Simulation summary

| crystal | space group | expt. | method | remark | result |
|---|---|---|---|---|---|
| V(CN2)F | Cmcm | - | r²SCAN | - | antiferromagnetic transition temperature 181 K; width of the magnon spectrum 149 meV; largest spin-wave velocity 40 km/s |
| Mg3FeO4 | C2/m, monoclinic | - | r²SCAN+U | - | antiferromagnetic transition temperature 20 K; mean-field ordering temperature 43 K; paramagnetic Curie–Weiss temperature -54 K; width of the magnon spectrum 5.6 meV; largest spin-wave velocity 2.6 km/s; min. magnon speed 0.34 km/s |
| BaPdPtO6 | P312 | - | r²SCAN | - | antiferromagnetic transition temperature 126 K; mean-field ordering temperature 156 K; paramagnetic Curie–Weiss temperature 58 K; width of the magnon spectrum 54 meV; largest spin-wave velocity 13 km/s |
| AcCrUO6 | P-31c, trigonal | - | r²SCAN+U | - | antiferromagnetic transition temperature 1.8 K; mean-field ordering temperature 2.1 K; paramagnetic Curie–Weiss temperature -0.012 K; width of the magnon spectrum 0.45 meV; largest spin-wave velocity 0.15 km/s |
| Rb3Mn2I2Br5 | I4/mmm | - | r²SCAN+U+rVV10 | - | antiferromagnetic transition temperature 46 K; mean-field ordering temperature 94 K; paramagnetic Curie–Weiss temperature -130 K; width of the magnon spectrum 9.5 meV; largest spin-wave velocity 5.1 km/s |
| NiF3 | C2/m, monoclinic | - | r²SCAN+U+rVV10 | - | antiferromagnetic transition temperature 13 K; mean-field ordering temperature 32 K; paramagnetic Curie–Weiss temperature -23 K; width of the magnon spectrum 19 meV; largest spin-wave velocity 5.4 km/s; min. magnon speed 0.61 km/s |
| TaCo | Pnma, orthorhombic | - | r²SCAN | The state that began with all its spins parallel has lost its moments, and lies 27 meV per spin above this order in r2SCAN, which is far less than parallel spins do in the model. So its spins don't follow the model, and none of these values can be relied on | antiferromagnetic transition temperature 304 K; mean-field ordering temperature 388 K; paramagnetic Curie–Weiss temperature -470 K; width of the magnon spectrum 339 meV; largest spin-wave velocity 130 km/s |
| VCrRh | P4/nmm, tetragonal | - | r²SCAN | The state that began with all its spins parallel has lost its moments, and lies 69 meV per spin above this order in r2SCAN, which is far less than parallel spins do in the model. So its spins don't follow the model, and none of these values can be relied on | antiferromagnetic transition temperature 1400 K; mean-field ordering temperature 2580 K; paramagnetic Curie–Weiss temperature -3920 K; width of the magnon spectrum 778 meV; largest spin-wave velocity 170 km/s |
| Sr3TiMo2O9 | C2, monoclinic | - | r²SCAN | - | antiferromagnetic transition temperature 369 K; mean-field ordering temperature 572 K; paramagnetic Curie–Weiss temperature -458 K; width of the magnon spectrum 254 meV; largest spin-wave velocity 100 km/s; min. magnon speed 48 km/s |
| VNiSb | P4/nmm, tetragonal | - | r²SCAN | The state that began with all its spins parallel has moments of quite other sizes, and lies 131 meV per spin above this order in r2SCAN, which is far less than in the model. So its spins don't follow the model, and none of these values can be relied on | antiferromagnetic transition temperature 868 K; mean-field ordering temperature 1310 K; paramagnetic Curie–Weiss temperature -1180 K; width of the magnon spectrum 470 meV; largest spin-wave velocity 140 km/s; min. magnon speed 71 km/s |
| C5H9Br4FeN2 | P21 | - | r²SCAN+rVV10 | - | antiferromagnetic transition temperature 15 K; mean-field ordering temperature 34 K; paramagnetic Curie–Weiss temperature -31 K; width of the magnon spectrum 3.7 meV |
| RbCrP2Se6S | C2, monoclinic | - | r²SCAN+rVV10 | - | antiferromagnetic transition temperature 8.9 K; mean-field ordering temperature 17 K; paramagnetic Curie–Weiss temperature -21 K |
| CaFe5O7 | Cmcm | CaFe5O7 (phase not stated): Néel temperature 373 K | r²SCAN | - | antiferromagnetic transition temperature 350 K; mean-field ordering temperature 570 K; paramagnetic Curie–Weiss temperature -218 K; width of the magnon spectrum 106 meV; largest spin-wave velocity 21 km/s; min. magnon speed 15 km/s |
| Na3Mg2IrO6 | C2/m, monoclinic | - | r²SCAN | - | antiferromagnetic transition temperature 57 K; mean-field ordering temperature 97 K; paramagnetic Curie–Weiss temperature 66 K; width of the magnon spectrum 59 meV; largest spin-wave velocity 7.3 km/s; min. magnon speed 1.6 km/s |
| Mn2GaC | R-3m | - | r²SCAN | - | antiferromagnetic transition temperature 1200 K; mean-field ordering temperature 1620 K; paramagnetic Curie–Weiss temperature 1280 K; width of the magnon spectrum 501 meV; largest spin-wave velocity 33 km/s |
| Cs2TcI5Cl | I4mm, tetragonal | - | r²SCAN+rVV10 | - | antiferromagnetic transition temperature 11 K; mean-field ordering temperature 28 K; paramagnetic Curie–Weiss temperature -58 K; width of the magnon spectrum 7.4 meV; largest spin-wave velocity 6.3 km/s |
| AgZrGe2O7 | C2, monoclinic | - | r²SCAN | - | antiferromagnetic transition temperature 14 K; mean-field ordering temperature 23 K; paramagnetic Curie–Weiss temperature -29 K |
| ZnMnRuO6 | P42nm | - | r²SCAN | - | antiferromagnetic transition temperature 313 K; mean-field ordering temperature 455 K; paramagnetic Curie–Weiss temperature -331 K; width of the magnon spectrum 156 meV; largest spin-wave velocity 29 km/s |